First-principles data

Within r²SCAN, quaternary Heusler CoFeVSi is found to have a Fe magnetic moment of 0.89 Bohr magnetons and a Co magnetic moment of 1.26 Bohr magnetons.
Within r²SCAN, Ni14CoMo in Amm2, orthorhombic is found to have a Mo magnetic moment of -0.14 Bohr magnetons and a Co magnetic moment of 1.62 Bohr magnetons.